Computed values

Within r2SCAN+rVV10, ScZr₄Te₄ (I4/m, no. 87) is found to have a unit-cell volume (18 atoms) of 454.0 Å³ and a volume per atom of 25.22 Å³.
Ti₃FeRh₄ (C2/m, no. 12) was studied in r²SCAN, where its unit-cell volume (Z = 2) equals 228.8 Å³.